First-principles data

According to GGA-PBE, MnSe (P63/mmc, #194) (remark: not the ground state) has a total spin moment of 4.06 μB per formula unit.

According to WC, ScTiInAl (I4/mmm, #139) (remark: another spin order may be lower) has a total spin moment of 1.36 μB per formula unit.

According to r²SCAN, Ti6Ga2C (P4/mmm) has a total spin moment of 0.00 μB per formula unit.

At the HSE06+D3 level, Cu2HgSiTe3S (Cm, #8) shows a total spin moment of 0.00 μB per formula unit.

At the r²SCAN+rVV10 level, Ca2Mn4As3P (C2/m, #12) shows a total spin moment of 0.00 μB per formula unit.

At the r²SCAN level, FePd2 (Immm, #71) shows a total spin moment of 3.9 μB per formula unit.

At the WC level, VPtS4 (P2/m) (remark: another spin order may be lower) shows a total spin moment of 1.10 μB per formula unit.

According to GGA-PBEsol, Zr2GeO6 (C2/c, #15) has a total spin moment of 0.00 μB per formula unit.

At the r²SCAN+rVV10 level, GdSb11As12Te36 (Cm, #8) (remark: the magnetic order is undecided) shows a total spin moment of 7.00 μB per formula unit.

According to r²SCAN, PtAl4Ge5 (P-4m2, #115) has a total spin moment of 0.00 μB per formula unit.

According to r²SCAN, K2AuBr4 (P4/mmm, #123) has a total spin moment of 0.00 μB per formula unit.

At the HSE level, Si40C39 (I-4, #82) shows a total spin moment of 0.00 μB per formula unit.

According to r²SCAN, Mo2In7C (P-3m1, #164) has a total spin moment of 0.00 μB per formula unit.

According to r²SCAN+U, Co3OCl4 (I212121, #24) has a total spin moment of 0.00 μB per formula unit.

At the r²SCAN level, ZrMn4ZnGa2 (I41/amd) shows a total spin moment of 12.23 μB per formula unit.

At the HSE12s level, Ni5Ag3 (Cmmm) (remark: doubtful: it relaxed to a cell whose proportions differ from the given one's by over 8%) shows a total spin moment of 5.21 μB per formula unit.

At the r²SCAN+rVV10 level, SnSO4 (C2) shows a total spin moment of 0.00 μB per formula unit.

At the r²SCAN level, Fe3Ge2 (R-3m) shows a total spin moment of 0.00 μB per formula unit.

According to r²SCAN+U, LaNiO3 (Pnma) has a total spin moment of 1.0 μB per formula unit.

At the LDA level, Ti2FePt9 (P4/mmm, #123) (remark: not the ground state) shows a total spin moment of 4.72 μB per formula unit.

According to r²SCAN, SrMn2Ta2O9 (Cmc21) (remark: another spin order may be lower) has a total spin moment of 8.01 μB per formula unit.

At the PW91 level, Pr2CuO4 (I4/mmm, #139) (remark: other calculations of this phase find no net moment) shows a total spin moment of 3.42 μB per formula unit.

At the GGA-PBEsol level, Lu2Ir2B (Immm) shows a total spin moment of 0.00 μB per formula unit.

At the r²SCAN+rVV10 level, FeTe2 (Pa-3) shows a total spin moment of 0.00 μB per formula unit.

At the r²SCAN level, Ba4CoTi3O11 (P4/mmm, #123) shows a total spin moment of 0.00 μB per formula unit.

At the r²SCAN level, AlSn6O8 (F-43m, #216) (remark: the magnetic order is undecided) shows a total spin moment of 0.99 μB per formula unit.

According to PBEsol+SOC, TiFe2Rh (F-43m, #216) has a total spin moment of 4.72 μB per formula unit.

According to r²SCAN+U, LaCeFe2O6 (Pmc21, #26) has a total spin moment of 1.0 μB per formula unit.

According to r²SCAN+rVV10, Ca2SnO4 (Pbam) has a total spin moment of 0.00 μB per formula unit.

At the r²SCAN level, Fe3Cu3Sn2 (P-6m2, #187) (remark: another spin order may be lower) shows a total spin moment of 7.71 μB per formula unit.

At the r²SCAN-L level, Pd3Fe (P63/mmc, #194) shows a total spin moment of 4.16 μB per formula unit.

According to r²SCAN+rVV10, Sn2P2S6 (Pc, #7) has a total spin moment of 0.00 μB per formula unit.